Calculated properties

PBE run on K₃BiSbCl₉ in P3m1 finished: unit-cell volume = 480.6 Å³, number of formula units Z = 1
PBE run on δ-TiN finished: unit-cell volume (Z = 4) = 76.72 Å³
MEAM (force field) run on Cr₃Ni₂ in P4/mmm finished: conventional cell volume = 114.9 Å³, number of atoms in the cell = 10
r2SCAN+rVV10 run on TlInPaCl₆ in P3̄1c finished: cell volume = 609.5 Å³, number of formula units Z = 2, volume per atom = 33.86 Å³
r2SCAN run on LiMnCl₃ in R3c finished: volume of the unit cell (hexagonal axes, Z = 6) = 605.1 Å³
r2SCAN run on LaGeAl₃ in I4mm finished: cell volume = 207.1 Å³, number of atoms in the cell = 10
r2SCAN run on Zn3WN4 in Pbca finished: unit cell volume (Z = 8) = 791.7 Å³
SevenNet-0 (machine-learned potential) run on Rb₂OsO₂F₄ in C2/m finished: unit cell volume (Z = 2) = 308.5 Å³, volume per atom = 17.14 Å³
r2SCAN+rVV10 run on SnC in P-3m1 finished: volume of the conventional unit cell = 1834 Å³, number of formula units Z = 40
PBEsol+D3 run on Mg₄S₂I₃Br in Cm finished: volume of the conventional unit cell = 498.7 Å³, number of formula units Z = 2
PBE run on MoS₂ in R3m finished: unit-cell volume (hexagonal axes) = 196.1 Å³, number of atoms in the cell = 9
PET-OMat-S (machine-learned potential) run on WRu₃O₈ in P2/m finished: unit-cell volume = 132.4 Å³, number of formula units Z = 1